2H-PbI2, carriers: electrons by PBEsol, with the gap widened to HSE06's → electronic permittivity with the gap widened to HSE06's 5.6, static permittivity with the gap widened to HSE06's 18.5